Computed values

GGA-PBEsol run on tetragonal La₅Ag₃ (110) (space group P4/mmm), 13.3 Å film finished: work function Φ = 2.95 eV
HSE run on monoclinic K₃PaGe₂Te₆ (space group C2/m) finished: calculated direct band gap = 1.89 eV, calculated band gap with SOC = 1.68 eV, calculated lowest direct bandgap including spin-orbit interaction = 1.74 eV
r2SCAN+rVV10 run on Fm-3m gold(100)/Fm-3m SnF₃(100) interface finished: shortest distance across the interface = 2.55 angstrom, interface dipole (ID) = -0.278 eV
r2SCAN + SOC run on monoclinic RhSbAs (space group P2₁/c), n-type carriers (remark: The undoped crystal's own electrons and holes change the coefficient by 10 μV/K or more up to 10¹⁹ per cm³ at 600 K and up to 10²⁰ at 900 K, and the second set's often at heavier doping and lower temperature too. Those values, of which some even have their sign reversed, hang on the gap, and on giving electrons and holes the same relaxation time. r2SCAN usually makes a gap too narrow. HSE06 gives these bands a gap of 0.59 eV) finished: thermoelectric power at 600 K and a carrier density of 1e+18 cm⁻³ = -50 μV K⁻¹, thermoelectric power at 600 K and a carrier density of 1e+19 cm⁻³ = -362 μV K⁻¹, thermoelectric power at 600 K and a carrier density of 1e+20 cm⁻³ = -243 μV K⁻¹, thermoelectric power at 600 K and a carrier density of 1e+21 cm⁻³ = -117 μV K⁻¹
r²SCAN run on tetragonal YMnCoSi₂ (space group I-4m2) finished: interband part of Im ε(ω) at a photon energy of 3 eV = 13, interband part of Im ε(ω) at a photon energy of 5 eV = 7.6
r²SCAN run on orthorhombic CaIr₂Al₄ (space group Pnma) finished: g(EF) = 0.47 per eV per atom
HSE run on InGaTe (space group P3m1), +1% uniaxial strain along [0001] finished: calculated energy gap = 0.00 eV
PBEsol + SOC run on rhombohedral Ta₃C₂ (space group R-3m) finished: ⟨v_F²⟩^(1/2) = 0.68 ×10⁶ m/s, electron–phonon coupling-weighted log-average phonon energy ħω_log = 27 meV, Allen–Dynes root-mean-square phonon frequency ω2 = 45 meV, λ⟨(ħω)²⟩ = 710 meV², phonon energy at which the cumulative electron-phonon coupling λ(ω) reaches half its total = 20 meV, phonon cutoff energy = 85 meV